{"formula": "Al2N", "sg": "Pm", "xc": "DFT (r2SCAN)", "formation enthalpy [eV per atom]": -1.04}